DFT results

With PBE, for the best-conducting or the mean polarisation, we obtain for Sb4 Sn3 Sr1 (space group Pm3̄m) (wavelength: 633, thickness: 10) a first plasmon energy Ep (best-conducting or mean polarisation) of 13.90 eV.

With r2SCAN+rVV10, for the best-conducting or the mean polarisation, we obtain for zirconium monotelluride (space group P6₃/mmc) (remark: above a zero of ε1 at 1.64 eV that is too damped to count) a first plasmon energy Ep (best-conducting or mean polarisation) of 18.67 eV.

With r2SCAN, for the best-conducting or the mean polarisation, we obtain for Mg3Sn (space group P63/mmc) a first plasmon energy Ep (best-conducting or mean polarisation) of 12.52 eV.

With PBEsol, for the best-conducting or the mean polarisation, we obtain for ordered Mg₀.₅Zn₀.₅P (space group P4/mmm) (wavelength: 532, thickness: 10) a first plasmon energy Ep (best-conducting or mean polarisation) of 17.10 eV.